r2SCAN run on Zr6CuZn [Pm-3] finished: volumetric mass density = 6.898 g/cm³, mean nearest-neighbor separation = 2.796 Å, length of lattice vector a = 5.460 Å, Cu-site bond length averaged over the 12 nearest neighbours = 3.048 Å
LDA (VWN) run on Br₂CaPbTe [P2/m] (remark: doubtful: it includes the strain energy of another functional's geometry) finished: ΔH_mix relative to Pb₂TeBr₂ (R3̄m) and Ca₂TeBr₂ (R3̄m) = -2.696 meV per atom
AM05 run on Ba₂O₆SeZn [Fm3̄m] finished: cell volume per atom = 12.6 Å^3/atom
r2SCAN run on La3Pd3Au2 [P-62m] finished: D(EF) = 0.36 per eV per atom
HSE06 with spin–orbit coupling run on Ag₂AlAuF₆ [C2/m], hole carriers finished: maximum PF/τ at 300 K = 30 ×10¹⁰ W/(m K² s), maximum PF/τ at 600 K = 33 ×10¹⁰ W/(m K² s), maximum PF/τ at 900 K = 30 ×10¹⁰ W/(m K² s)
r2SCAN run on CuLaO₆RuSr [Pc] finished: calculated band gap = 0.20 eV
HSE06 run on Mn2Ge [P63/mmc], +4.5% shear strain between [0001] and [11-20] (remark: doubtful) finished: lowest zone-center optical phonon frequency (negative if imaginary) = 74.02 1/cm
r2SCAN run on Mo9Se11 [Cmcm], (110) surface, ending in Se over Mo, 2 Se, Se, 2 Mo and 2 Mo finished: E_vac − EF = 5.57 eV
r2SCAN run on Mg2TiTa2N6 [C2/m] finished: mean Bader basin volume V_Bader of Mg = 4.9 Å3, mean Bader basin volume V_Bader of Ti = 7.3 Å3, mean Bader basin volume V_Bader of Ta = 9.5 Å3, mean Bader basin volume V_Bader of N = 14.5 Å3
r2SCAN run on BaCaCuGe₂Si [Fmmm] finished: modulus of the calcium nuclear quadrupole coupling e²Qq/h = 0.371 MHz, highest pure quadrupole resonance frequency of calcium = 0.079 MHz, principal component of the electric field gradient at the copper site = 4.67 ×10²¹ V/m², EFG asymmetry (Cu) = 0.10, modulus of the copper nuclear quadrupole coupling e²Qq/h = 24.8 MHz, highest pure quadrupole resonance frequency of copper = 12.4 MHz
PET-OMat-S (machine-learned potential) run on Mn₂Ti [I4/mmm] finished: lowest zone-center optical phonon frequency (negative if imaginary) = 221.0 1/cm
r²SCAN+rVV10 run on WSeS/MoSe₂ vdW heterojunction finished: binding energy per unit area = 17.4 meV/Å², interlayer distance = 3.47 Å, interface dipole potential step = 0.0310 eV
r2SCAN run on Nb₂Ru₃ [I4/mmm] finished: D(E) averaged from about 0.2 eV below to about 0.2 eV above EF = 0.703 states/eV per atom
r2SCAN run on CaF₄Sr [P4/mmm] finished: principal component of the electric field gradient at the strontium site = -2.55 ×10²¹ V/m², EFG asymmetry (Sr) = 0.00, modulus of the strontium nuclear quadrupole coupling e²Qq/h = 18.8 MHz, highest pure quadrupole resonance frequency of strontium = 3.14 MHz, principal component of the electric field gradient at the calcium site = 0.73 ×10²¹ V/m², EFG asymmetry (Ca) = 0.00
r²SCAN with HSE06 band edges run on AsInLi₄O₆ [C2], nitrogen-on-oxygen substitution, Wyckoff 4c, x = 0.22, y = 0.3, z = 0.73 finished: number of unpaired electrons (q = +1) = 2, number of unpaired electrons (q = 0) = 1, number of unpaired electrons (q = -1) = 0.00
r²SCAN with HSE06 band edges run on GaAs (100) with a MgRh overlayer (remark: this method failed its lab check) finished: Schottky barrier Φn = 0.76 eV, Schottky barrier Φp = 0.46 eV
r2SCAN run on Ca₂CuP₃Zn₂ [P6₃/mmc] finished: energy above the ground-state hull = 0.0 meV per atom, E_coh per atom = 3.55 eV per atom, volumetric mass density = 4.07 g/cm³
r2SCAN run on Co₅Mn₄ [I4/mmm], +3.6% [100] uniaxial strain, lateral dimensions fixed finished: D(E) averaged from about 0.2 eV below to about 0.2 eV above EF = 0.400 states/eV per atom, degree of spin polarisation around EF = -26.62 %, largest local magnetic moment (spin contribution) = 3.587 μ_B, energy relative to the unstrained structure = 9.469 meV per atom, uniaxial stress (tension positive) = 6.678 GPa
r2SCAN run on As₂CuMnSr [I4̄m2] finished: principal component of the electric field gradient at the strontium site = 0.40 ×10²¹ V/m², EFG asymmetry (Sr) = 0.00, modulus of the strontium nuclear quadrupole coupling e²Qq/h = 2.95 MHz, highest pure quadrupole resonance frequency of strontium = 0.492 MHz, principal component of the electric field gradient at the manganese site = 1.84 ×10²¹ V/m², EFG asymmetry (Mn) = 0.00
r2SCAN run on Zr4TaIn3 [I4/mmm] finished: In 5p orbital occupancy per atom = 2.3, centroid of the occupied In 5p PDOS (EF = 0) = -2.47 eV
HSE06 with spin–orbit coupling run on Ba₇Bi₄O [C2/m], conduction electrons finished: maximum PF/τ at 300 K = 9.7 ×10¹⁰ W/(m K² s), maximum PF/τ at 600 K = 18 ×10¹⁰ W/(m K² s), maximum PF/τ at 900 K = 22 ×10¹⁰ W/(m K² s)
r2SCAN run on GaMn₃ [I4/mmm] finished: rigidity modulus = 50 GPa
DD-RSH-CAM run on zinc-blende CdS [F-43m], interstitial Ta (remark: further charges may be stable) finished: (4+/5+) thermodynamic transition level above the valence band edge = 0.71 eV, (4+/5+) thermodynamic transition level below the conduction band edge = 1.97 eV, (3+/4+) thermodynamic transition level above the valence band edge = 1.27 eV, (3+/4+) thermodynamic transition level below the conduction band edge = 1.41 eV, (2+/3+) thermodynamic transition level above the valence band edge = 1.97 eV, (2+/3+) thermodynamic transition level below the conduction band edge = 0.71 eV
r2SCAN run on BiCoTi [F4̄3m] finished: ion-clamped dielectric constant = 20.4, ionic dielectric constant = 11.6, refr. index = 4.52, optical anisotropy Δn = 0.000, reflectivity below the band gap = 0.406, αe = 11.1 Å³ per formula unit